Computed values

According to r2SCAN, Cs2LiScCl6 [P-3m1] (on the lattice of Cs2LiAlCl6) has a lowest q = 0 optical phonon frequency ν<sub>opt</sub> (minus sign if imaginary) of 44.51 cm-1, an average high-frequency dielectric constant of 2.890, a long-wavelength index of refraction (isotropic average) of 1.700 and an optical anisotropy Δn (n<sub>e</sub> − n<sub>o</sub>) of 0.020.
According to SOGGA, a neutral molybdenum monovacancy (site 1 of 2) in TaNbMo<sub>4</sub>P<sub>6</sub> [P-6m2] (48-atom cell, μ<sub>i</sub> = μ<sub>i</sub>(pure element)) (remark: doubtful: it includes the strain energy of another functional's geometry) has an E<sub>f</sub> of 3.20 eV.